Calculated properties

compound; functional; remark; result
NbS₂/1L Bi₂Te₃ junction; r²SCAN+rVV10; -; "Wad (unrelaxed) 0.294 J/m²; vertical distance between the monolayer and the surface 3.29 Å; WF of the contact 6.30 eV; shift of the vacuum level caused by the 2D overlayer -0.814 eV"
TaC (100)/1L antimonene junction; r²SCAN+rVV10; -; "Wad (unrelaxed) 0.980 J/m²; vertical distance between the monolayer and the surface 2.95 Å; WF of the contact 3.66 eV"
Ru (101̄0)/1L PdSe₂ junction; r²SCAN+rVV10; the sheet didn't stay whole; "Wad (unrelaxed) 4.457 J/m²; vertical distance between the monolayer and the surface 1.712 Å; WF of the contact 4.840 eV; shift of the vacuum level caused by the 2D overlayer 0.331 eV"
monolayer PtSe2 on ZrSiS; r²SCAN+rVV10; -; "Wad (unrelaxed) 0.311 J/m²; vertical distance between the monolayer and the surface 3.14 Å; WF of the contact 4.88 eV; shift of the vacuum level caused by the 2D overlayer 0.0974 eV"
monolayer α-In2Se3 (tetrahedral In down) on Pb(111); r²SCAN+rVV10; -; "Wad (unrelaxed) 0.334 J/m²; vertical distance between the monolayer and the surface 3.381 Å; WF of the contact 3.815 eV; shift of the vacuum level caused by the 2D overlayer 1.613 eV"